Simulation summary

| Compound | Symmetry | Case | Method | Remark | Result |
|---|---|---|---|---|---|
| FeGeN2 | P63/mmc | - | PET-OMat-S (machine-learned potential) | - | modulus of rigidity (Hill average) 108.5 GPa; E_Hill 265.2 GPa; elastic stiffness constant C11 236.1 GPa; elastic stiffness constant C12 76.28 GPa; elastic stiffness constant C13 105.3 GPa; elastic stiffness constant C33 466.9 GPa |
| Cd5HgS2Se4 | P3, no. 143 | - | SevenNet-0 (machine-learned potential) | - | modulus of rigidity (Hill average) 13.21 GPa; E_Hill 36.17 GPa; elastic stiffness constant C11 64.18 GPa; elastic stiffness constant C12 39.48 GPa; elastic stiffness constant C13 33.31 GPa; elastic stiffness constant C33 72.11 GPa |
| Zr4Ti4Si3Ge | I4mm, no. 107 | - | PET-OMAD-S (machine-learned potential) | - | modulus of rigidity (Hill average) 58.01 GPa; E_Hill 150.2 GPa; highest zone-center phonon frequency of the computed cell 341.0 cm^-1; ΔE_mix vs. P4/nmm ZrTiSi and P4/nmm ZrTiGe 0.064 meV per atom; polycrystalline Poisson's ratio ν (Hill average) 0.295; longitudinal wave velocity of the polycrystalline aggregate 5.914 km s⁻¹ |
| Mn2Ir3Ge | P6_3/mmc, no. 194 | - | PET-OMat-S (machine-learned potential) | not the ground state | modulus of rigidity (Hill average) 48.20 GPa; E_Hill 133.6 GPa; elastic stiffness constant C11 293.3 GPa; elastic stiffness constant C12 152.4 GPa; elastic stiffness constant C13 128.2 GPa; elastic stiffness constant C33 359.1 GPa |
| AuCuIn2Te4 | I-42m | - | PET-OMat-S (machine-learned potential) | - | modulus of rigidity (Hill average) 16.10 GPa; E_Hill 42.82 GPa; elastic stiffness constant C11 55.43 GPa; elastic stiffness constant C12 36.00 GPa; elastic stiffness constant C13 35.53 GPa; elastic stiffness constant C33 53.03 GPa |
| Mg3Cd3S2Te4 | Cm | - | PET-OMat-S (machine-learned potential) | - | modulus of rigidity (Hill average) 15.03 GPa; E_Hill 40.04 GPa; polycrystalline Poisson's ratio ν (Hill average) 0.332; longitudinal wave velocity of the polycrystalline aggregate 3.701 km s⁻¹; transverse elastic wave velocity in the polycrystal 1.856 km s⁻¹; Debye temperature (elastic) 196.8 K |
| CoAuSn4 | P4/mmm, no. 123 | - | PET-OMat-S (machine-learned potential) | - | modulus of rigidity (Hill average) 18.41 GPa; E_Hill 50.67 GPa; elastic stiffness constant C11 93.66 GPa; elastic stiffness constant C12 63.98 GPa; elastic stiffness constant C13 48.94 GPa; elastic stiffness constant C33 102.7 GPa |
| C5H4Cl2OS2 | C2/c | on the lattice of C5H4Br2OS2 | rVV10 | - | modulus of rigidity (Hill average) 6.14 GPa; E_Hill 15.23 GPa; polycrystalline Poisson's ratio ν (Hill average) 0.240 |
| LaYCuZn | F-43m, no. 216 | - | PET-OMat-S (machine-learned potential) | - | modulus of rigidity (Hill average) 22.38 GPa; E_Hill 59.19 GPa; elastic stiffness constant C11 79.53 GPa; elastic stiffness constant C12 43.57 GPa; elastic stiffness constant C44 25.91 GPa; polycrystalline Poisson's ratio ν (Hill average) 0.322 |
| Ga4N3P | Cm, no. 8 | - | PET-OMAD-S (machine-learned potential) | - | modulus of rigidity (Hill average) 66.95 GPa; E_Hill 172.9 GPa; polycrystalline Poisson's ratio ν (Hill average) 0.291; Vickers hardness predicted by an empirical model 10.11 GPa; longitudinal wave velocity of the polycrystalline aggregate 6.446 km s⁻¹; transverse elastic wave velocity in the polycrystal 3.499 km s⁻¹ |
| Li2LaBiTe4 | P2/m, no. 10 | - | PET-MAD-S 1.6 (machine-learned potential) | - | modulus of rigidity (Hill average) 17.44 GPa; E_Hill 44.42 GPa; polycrystalline Poisson's ratio ν (Hill average) 0.274; longitudinal wave velocity of the polycrystalline aggregate 3.075 km s⁻¹; transverse elastic wave velocity in the polycrystal 1.716 km s⁻¹; Debye temperature (elastic) 181.9 K |
| ZrSnSe4 | I-4 | - | PET-OMat-S (machine-learned potential) | doubtful: it relaxed to a cell whose proportions differ from the given one's by over 8% | modulus of rigidity (Hill average) 5.16 GPa; E_Hill 12.84 GPa; elastic stiffness constant C11 13.13 GPa; elastic stiffness constant C12 1.95 GPa; elastic stiffness constant C13 8.83 GPa; elastic stiffness constant C33 18.46 GPa |
| Cd3HgS3Te | Pc, no. 7 | - | PET-OMat-S (machine-learned potential) | - | modulus of rigidity (Hill average) 15.56 GPa; E_Hill 42.00 GPa; highest zone-center phonon frequency of the computed cell 267.6 cm^-1; ΔE_mix vs. Pmn21 Hg4S3Te and Pmn21 Cd4S3Te 1.915 meV per atom; polycrystalline Poisson's ratio ν (Hill average) 0.350; longitudinal wave velocity of the polycrystalline aggregate 3.492 km s⁻¹ |
| Ti6Ga2C | P-62m, no. 189 | - | MACE-MPA-0 (machine-learned potential) | - | modulus of rigidity (Hill average) 60.37 GPa; E_Hill 155.7 GPa; elastic stiffness constant C11 189.8 GPa; elastic stiffness constant C12 73.66 GPa; elastic stiffness constant C13 97.15 GPa; elastic stiffness constant C33 195.9 GPa |
| Sc2CF2 MXene | P-3m1 | - | r2SCAN meta-GGA | - | modulus of rigidity (Hill average) 55.89 GPa; E_Hill 132.3 GPa; elastic stiffness constant C11 271.2 GPa; elastic stiffness constant C12 71.75 GPa; elastic stiffness constant C13 45.83 GPa; elastic stiffness constant C33 39.04 GPa |
| KSbF4 | C2, no. 5 | - | GGA-PBEsol | - | modulus of rigidity (Hill average) 6.89 GPa; E_Hill 18.43 GPa; polycrystalline Poisson's ratio ν (Hill average) 0.337; longitudinal wave velocity of the polycrystalline aggregate 2.765 km s⁻¹; transverse elastic wave velocity in the polycrystal 1.371 km s⁻¹ |